{"formula": "Sr₃Si₀.₂₅Ge₀.₇₅O", "sg": "Pnma, No. 62", "case": "chemically disordered alloy", "xc": "r²SCAN+rVV10", "heat of mixing [meV per atom]": 0.0, "interaction parameter Ω [eV per shared site]": 0.000, "theoretical density [g/cm^3]": 4.45, "volume expansion relative to Vegard's rule [%]": 0.0}
{"formula": "YMn₀.₅Ti₀.₅O₃", "sg": "Pnma, No. 62", "case": "chemically disordered alloy", "xc": "r²SCAN+U", "heat of mixing [meV per atom]": -61.8, "interaction parameter Ω [eV per shared site]": -1.236, "net spin magnetic moment per atom [μ_B/atom]": 0.50, "theoretical density [g/cm^3]": 5.30, "volume expansion relative to Vegard's rule [%]": 2.6}
{"formula": "Cu2.25Ag0.75PSe4", "sg": "Pmn21", "case": "random alloy", "xc": "DFT-r2SCAN", "heat of mixing [meV per atom]": 13.4, "interaction parameter Ω [eV per shared site]": 0.191, "theoretical density [g/cm^3]": 5.53, "volume expansion relative to Vegard's rule [%]": 0.4}
{"formula": "CuAl₀.₇₅In₀.₂₅Te₂", "sg": "I4̄2d, No. 122", "case": "chemically disordered alloy", "xc": "r²SCAN+rVV10", "heat of mixing [meV per atom]": 3.0, "interaction parameter Ω [eV per shared site]": 0.065, "theoretical density [g/cm^3]": 5.51, "volume expansion relative to Vegard's rule [%]": 0.0}
{"formula": "Ti₀.₆₁₉Ge₀.₃₈₁O₂", "sg": "P4₂/mnm, No. 136", "case": "chemically disordered alloy", "xc": "DFT-r2SCAN", "heat of mixing [meV per atom]": 20.8, "interaction parameter Ω [eV per shared site]": 0.265, "theoretical density [g/cm^3]": 4.94, "volume expansion relative to Vegard's rule [%]": 0.3}
{"formula": "Zn₀.₇₅₆Mg₀.₂₄₄Te", "sg": "F4̄3m, No. 216", "case": "chemically disordered alloy", "xc": "r²SCAN+rVV10", "heat of mixing [meV per atom]": 12.7, "interaction parameter Ω [eV per shared site]": 0.137, "theoretical density [g/cm^3]": 5.18, "volume expansion relative to Vegard's rule [%]": 0.0}
{"formula": "GaP₀.₀₆₇N₀.₉₃₃", "sg": "P6₃mc, No. 186", "case": "chemically disordered alloy", "xc": "DFT-r2SCAN", "heat of mixing [meV per atom]": 62.8, "interaction parameter Ω [eV per shared site]": 2.018, "theoretical density [g/cm^3]": 5.94, "volume expansion relative to Vegard's rule [%]": 0.0}
{"formula": "SrZr₀.₇₅Hf₀.₂₅O₃", "sg": "I4/mcm, No. 140", "case": "chemically disordered alloy", "xc": "DFT-r2SCAN", "remark": "The cell didn't keep the structure that is given, since the atoms of one kind of site moved 0.36 Å together, so its values are those of a distorted form", "heat of mixing [meV per atom]": -4.6, "interaction parameter Ω [eV per shared site]": -0.123, "theoretical density [g/cm^3]": 5.96, "volume expansion relative to Vegard's rule [%]": 0.0}
{"formula": "Mn3Ag0.5Cu0.5N", "sg": "Pm-3m", "case": "random alloy", "xc": "DFT-r2SCAN", "heat of mixing [meV per atom]": 1.6, "interaction parameter Ω [eV per shared site]": 0.031, "net spin magnetic moment per atom [μ_B/atom]": 2.16, "theoretical density [g/cm^3]": 6.96, "volume expansion relative to Vegard's rule [%]": 0.1}
{"formula": "Hg₀.₂₆₇Pb₀.₇₃₃Te", "sg": "Fm3̄m, No. 225", "case": "chemically disordered alloy", "xc": "r²SCAN+rVV10", "heat of mixing [meV per atom]": 24.5, "interaction parameter Ω [eV per shared site]": 0.250, "theoretical density [g/cm^3]": 8.26, "volume expansion relative to Vegard's rule [%]": 3.5}
{"formula": "IrSc₀.₅Al₀.₅", "sg": "Pm3̄m, No. 221", "case": "chemically disordered alloy", "xc": "DFT-r2SCAN", "heat of mixing [meV per atom]": 15.1, "interaction parameter Ω [eV per shared site]": 0.121, "theoretical density [g/cm^3]": 12.68, "volume expansion relative to Vegard's rule [%]": 0.0}
{"formula": "Mg0.75Ni0.25S", "sg": "Fm-3m", "case": "random alloy", "xc": "DFT-r2SCAN", "heat of mixing [meV per atom]": 39.6, "interaction parameter Ω [eV per shared site]": 0.423, "net spin magnetic moment per atom [μ_B/atom]": 0.00, "theoretical density [g/cm^3]": 3.21, "volume expansion relative to Vegard's rule [%]": 0.7}
{"formula": "Sr₂Mg₀.₅Ca₀.₅WO₆", "sg": "I4/m, No. 87", "case": "chemically disordered alloy", "xc": "DFT-r2SCAN", "remark": "The cell didn't keep the structure that is given, since the atoms of one kind of site moved 0.32 Å together, so its values are those of a distorted form", "heat of mixing [meV per atom]": 8.4, "interaction parameter Ω [eV per shared site]": 0.337, "theoretical density [g/cm^3]": 6.16, "volume expansion relative to Vegard's rule [%]": 0.4}
{"formula": "HfSiS₀.₅Se₀.₅", "sg": "P4/nmm, No. 129", "case": "chemically disordered alloy", "xc": "r²SCAN+rVV10", "heat of mixing [meV per atom]": 9.5, "interaction parameter Ω [eV per shared site]": 0.115, "theoretical density [g/cm^3]": 8.41, "volume expansion relative to Vegard's rule [%]": 0.1}
{"formula": "Cu₂CdSiSe₂.₅S₁.₅", "sg": "Pmn2₁, No. 31", "case": "chemically disordered alloy", "xc": "DFT-r2SCAN", "heat of mixing [meV per atom]": 7.1, "interaction parameter Ω [eV per shared site]": 0.060, "theoretical density [g/cm^3]": 5.04, "volume expansion relative to Vegard's rule [%]": -0.1}
{"formula": "Cu₂Zn₀.₈₇₅Mg₀.₁₂₅SiS₄", "sg": "Pmn2₁, No. 31", "case": "chemically disordered alloy", "xc": "DFT-r2SCAN", "heat of mixing [meV per atom]": 0.6, "interaction parameter Ω [eV per shared site]": 0.043, "theoretical density [g/cm^3]": 3.96, "volume expansion relative to Vegard's rule [%]": 0.0}
{"formula": "Bi₀.₅Lu₀.₅VO₄", "sg": "I4₁/amd, No. 141", "case": "chemically disordered alloy", "xc": "DFT-r2SCAN", "heat of mixing [meV per atom]": 7.9, "interaction parameter Ω [eV per shared site]": 0.188, "theoretical density [g/cm^3]": 6.28, "volume expansion relative to Vegard's rule [%]": 0.0}
{"formula": "Cu3Sb0.5Fe0.5S4", "sg": "I-42m", "case": "random alloy", "xc": "DFT-r2SCAN", "heat of mixing [meV per atom]": -0.8, "interaction parameter Ω [eV per shared site]": -0.024, "net spin magnetic moment per atom [μ_B/atom]": 0.19, "theoretical density [g/cm^3]": 4.58, "volume expansion relative to Vegard's rule [%]": -0.1}
{"formula": "IrY₀.₅Al₀.₅", "sg": "Pm3̄m, No. 221", "case": "chemically disordered alloy", "xc": "DFT-r2SCAN", "heat of mixing [meV per atom]": 165.9, "interaction parameter Ω [eV per shared site]": 1.327, "net spin magnetic moment per atom [μ_B/atom]": 0.00, "theoretical density [g/cm^3]": 12.41, "volume expansion relative to Vegard's rule [%]": 1.9}
{"formula": "Zr0.75Hf0.25", "sg": "P63/mmc", "case": "random alloy", "xc": "DFT-r2SCAN", "heat of mixing [meV per atom]": 2.0, "interaction parameter Ω [eV per shared site]": 0.010, "theoretical density [g/cm^3]": 8.08, "volume expansion relative to Vegard's rule [%]": 0.0}
{"formula": "La₁.₇₉₂In₀.₂₀₈O₃", "sg": "Ia3̄, No. 206", "case": "chemically disordered alloy", "xc": "DFT-r2SCAN", "heat of mixing [meV per atom]": 32.3, "interaction parameter Ω [eV per shared site]": 0.866, "theoretical density [g/cm^3]": 5.97, "volume expansion relative to Vegard's rule [%]": 0.2}